Cd4 Mg1 O5 [No. 82] | PBEsol | cell volume V: 303.0 Å³ | number of formula units Z: 2 | volume per atom: 15.15 Å³
KH [Fm-3m] | rev-vdW-DF2 | cell volume V: 178.2 Å³ | number of atoms in the cell: 8
nickel(III) phosphate [No. 152] | r²SCAN | cell volume V: 230.8 Å³ | number of formula units Z: 3
L10 PtZn | PBE | cell volume V (2 atoms): 29.25 Å³
copper indium diselenide [No. 166] | PBEsol | cell volume V (hexagonal axes): 235.5 Å³ | number of atoms in the cell: 12
rubidium germanium bromide [No. 33] | r2SCAN+rVV10 | cell volume V: 677.4 Å³ | number of atoms in the cell: 20 | volume per atom: 33.87 Å³
La1 O3 Sb1 [No. 160] | PBEsol | cell volume V (hexagonal axes): 306.5 Å³ | number of formula units Z: 3
magnesium sulfide [No. 156] | r²SCAN | cell volume V: 363.0 Å³ | number of atoms in the cell: 16
CoZrO3 [R3c] | SevenNet-0 (machine-learned potential) | cell volume V (hexagonal axes, Z = 6): 360.0 Å³
T′-Sm2CuO4 [I4/mmm] | r²SCAN | cell volume V: 183.7 Å³ | number of atoms in the cell: 14 | volume per atom: 13.12 Å³
vanadium nitride [No. 129] | GFN1-xTB (tight binding) (remark: doubtful) | cell volume V: 33.34 Å³ | number of formula units Z: 2 | volume per atom: 8.334 Å³
Ga3 N2 P1 [No. 156] | r²SCAN | cell volume V: 84.64 Å³ | number of formula units Z: 1
sodium oxide [No. 224] | LDA | cell volume V (Z = 2): 119.2 Å³
Cr7 V1 [No. 123] | HSE06 | cell volume V: 90.36 Å³ | number of formula units Z: 1
Cd3 Pb4 S3 Se4 [No. 160] | SevenNet-0 (machine-learned potential) | cell volume V (hexagonal axes): 1083 Å³ | number of atoms in the cell: 42
PbGeO2 [P4/nmm] | rev-vdW-DF2 | cell volume V: 141.0 Å³ | number of atoms in the cell: 8 | volume per atom: 17.62 Å³